1. orthorhombic NiSeO4 in Cmcm, orthorhombic: r2SCAN+U AFM ordering temperature (TN) 26 K, magnetic ordering temperature in the mean-field approximation 39 K, TCW -56 K [experiment: Néel temperature 27 K (orthorhombic)]